Simulation summary

DFT-HSE06 run on HgLi3Na3Cl8 (No. 166) finished: calculated band gap = 3.90 eV
DFT-HSE06 run on zinc molybdate (ZnMoO4) (No. 13), -1.5% uniaxial strain parallel to [001] finished: calculated band gap = 3.76 eV [experiment: unstrained ZnMoO4 (wolframite, P2/c): band gap = 3.22 eV]
DD-RSH-CAM with spin-orbit coupling run on magnesium hafnate (MgHfO3) (No. 148) finished: calculated band gap = 8.27 eV
DFT (LDA) run on ordered Ba0.5Sr0.5CaAg (No. 38), 1:1 superlattice finished: calculated band gap = 0.00 eV
DFT-HSE06 run on Nd2TiVO6 (P21/c) (remark: 4f levels left out) finished: calculated band gap = 1.48 eV
DFT-HSE06 run on Bi3O2S3 (I4/mmm) finished: calculated band gap = 0.84 eV
DFT-HSE06 run on tellurium dioxide (TeO2) (No. 14) (remark: without spin-orbit coupling) finished: calculated band gap = 0.00 eV [experiment: TeO2 (P41212): optical gap = 3.5 eV]
DFT-HSE06 run on Nb3Mg2O8 (No. 12) (remark: doubtful: a missing or small moment may come from starting with too little spin, or none) finished: calculated band gap = 0.00 eV
G0W0 with spin-orbit coupling run on calcium orthogermanate (Ca2GeO4) (No. 227) finished: calculated band gap = 5.24 eV
DFT-HSE06 run on FeCuBr2I2 (No. 1) finished: calculated band gap = 2.02 eV
PBEsol0 run on Ga5As4Sb (Imm2) finished: calculated band gap = 1.39 eV
DFT-HSE06 run on Ni(HSeO3)2·4H2O (No. 15) finished: calculated band gap = 5.80 eV
DD-r2SCANH with spin-orbit coupling run on K2SiAs2 (No. 72) finished: calculated band gap = 2.21 eV
DFT-HSE06 run on Th4GeSe2S (No. 10) finished: calculated band gap = 0.00 eV
DD-RSH-CAM with spin-orbit coupling run on ordered ZnTe0.5Se0.5 (No. 115) finished: calculated band gap = 2.18 eV [experiment: ZnTe0.5Se0.5 (alloy, F-43m): band gap = 2.3 eV]
DFT-HSE06 run on Sr2Au7Ga (P-4m2) finished: calculated band gap = 0.00 eV
DFT-r2SCAN run on Ga2Ni5Ti (No. 139) finished: calculated band gap = 0.00 eV
mBJ run on Zn5Be2S4Se3 (No. 160) finished: calculated band gap = 3.26 eV
HSEsol run on La4SrTe5 (No. 139), (100) surface, 6.8-Å-thick slab finished: calculated band gap = 0.00 eV
an optimally tuned hybrid with spin-orbit coupling run on TaCsI6 (No. 15) finished: calculated band gap = 1.85 eV
DFT-r2SCAN run on NiEuPH (No. 129) finished: calculated band gap = 0.00 eV
rVV10 run on TaHfTiSe6 (No. 8) finished: calculated band gap = 0.00 eV
DFT-HSE06 run on SnMgP2O7 (No. 2) finished: calculated band gap = 4.47 eV
GLLB-SC run on CdAs2 (I4122), -0.8% biaxial strain in the (100) plane finished: calculated band gap = 0.51 eV [experiment: unstrained CdAs2 (tetragonal, I4122): band gap = 1.0 eV]